First-principles data

Formula & Symmetry & Case & Method & Remark & Result \\
\hline
NpLi2Se3 & Cmmm, #65 & - & r2SCAN & - & volume 25 A^3/atom \\
SnPdCa & P-62m, #189 & 119Sn Mössbauer spectrum & r2SCAN & - & δIS (Sn, rel. to CaSnO3 or SnO2) 1.87 mm/s; Sn quadrupole splitting -0.74 mm/s; Vzz(Sn) 8.89 ×10²¹ V/m²; EFG asymmetry parameter η at the Sn site 0.23 \\
amorphous Y2O3 & - & C on O's site, mean over sites, Fermi level at the valence band's top, against graphite and O2 molecules & r2SCAN & the same calculation in HSE06 failed its lab check; a learned potential made the glass & defect formation energy E_f in the +2 charge state 4.03 eV; defect formation energy E_f in the +1 charge state 6.12 eV; defect formation energy E_f in the 0 charge state 8.78 eV; defect formation energy E_f in the -1 charge state 11.37 eV; defect formation energy E_f in the -2 charge state 14.27 eV \\
Li3GdB2O6 & P21/c, #14 & - & r2SCAN & - & effective hole mass along a direction 16° from the a axis 3.1 m_0; hole effective mass along [010] 7.0 m_0; mh* (16° from c*) 14 m_0 \\
UO2(H2AsO4)2·H2O & C2/c, #15 & electrons as charge carriers & r²SCAN + spin-orbit coupling & The electrons are so heavy that they may hop rather than move in bands, which the calculation assumes & thermopower at 300 K for a doping level of 1e+18 cm⁻³ -791 μV K⁻¹; thermopower at 300 K for a doping level of 1e+19 cm⁻³ -593 μV K⁻¹; thermopower at 300 K for a doping level of 1e+20 cm⁻³ -394 μV K⁻¹; thermopower at 300 K for a doping level of 1e+21 cm⁻³ -188 μV K⁻¹ \\
C7H11LaN10O6 & I212121, #24 & - & r²SCAN+rVV10 shifted to the HSE06 gap & - & na(589 nm) 1.73; index of refraction for b-polarized light (589 nm) 1.90; refractive index for 589 nm light polarised parallel to the c-axis 1.63 \\
NiMo & P21/m, #11 & - & PET-OMat-S (machine-learned potential) & - & bulk modulus K 235 GPa \\
CuMgYP2 & P3m1, #156 & holes & r²SCAN + spin-orbit coupling & The undoped crystal's own electrons and holes change the coefficient by 10 μV/K or more up to 10¹⁹ per cm³ at 600 K and up to 10¹⁹ at 900 K, and the second set's often at heavier doping and lower temperature too. Those values hang on the gap, and on giving electrons and holes the same relaxation time. r2SCAN usually makes a gap too narrow. HSE06 gives these bands a gap of 0.77 eV & thermopower at 300 K for a doping level of 1e+18 cm⁻³ 440 μV K⁻¹; thermopower at 300 K for a doping level of 1e+19 cm⁻³ 247 μV K⁻¹; thermopower at 300 K for a doping level of 1e+20 cm⁻³ 88 μV K⁻¹; thermopower at 300 K for a doping level of 1e+21 cm⁻³ 27 μV K⁻¹ \\
PtBaSb & P-6m2, #187 & - & PBEsol + spin-orbit coupling & - & plasma frequency along the a axis 5.0 eV; ωp (E ∥ c) 1.7 eV \\
Au2Ag3Ca & C2/m, #12 & - & r2SCAN & - & E_f -0.3 eV atom⁻¹ \\
SnIn2Au & P-3m1, #164 & - & PBEsol & - & E_f -0.2 eV atom⁻¹ \\
Ga10AgLa2 & I4/mmm, #139 & - & r2SCAN & - & average atomic basin volume of lanthanum from Bader analysis 23.5 Å^3; average atomic basin volume of silver from Bader analysis 19.4 Å^3; average atomic basin volume of gallium from Bader analysis 19.4 Å^3 \\
AgAlSeS & Cc & electrons & r²SCAN + spin-orbit coupling & - & peak thermoelectric power factor per relaxation time at 300 K 1.8 ×10¹⁰ W/(m K² s); peak thermoelectric power factor per relaxation time at 600 K 5.0 ×10¹⁰ W/(m K² s); peak thermoelectric power factor per relaxation time at 900 K 9.0 ×10¹⁰ W/(m K² s) \\
Sb2OF8 & P2/c, #13 & - & r²SCAN + spin-orbit coupling & - & valence-band spin splitting 0.00 meV; linear-in-k valence-band spin-splitting parameter 0.00 eV Å; conduction band spin-splitting energy 0.00 meV; conduction-band spin-splitting coefficient α 0.00 eV Å \\
TiN(001) on top of MoN(10−10) & - & - & r²SCAN+rVV10 & - & work of interfacial separation per unit area 2.63 J m-2; work of adhesion (capped at twice the metal surface energy) 2.63 J m-2; interface distance d_int 2.07 Å \\
ZrMo2(100) (Fd-3m)/ZnO(11-20) (P63mc) & - & - & r²SCAN+rVV10 & - & shortest distance across the interface 2.03 Å; interfacial dipole -1.10 eV \\